Simulation summary

Na5InO4 [Pbca]; r2SCAN; mean atomic volume: 15.1 Å3/atom
Hf2Zr2N3 [C2/m], (31-1) surface; r2SCAN; specific surface energy: 1.64 J m-2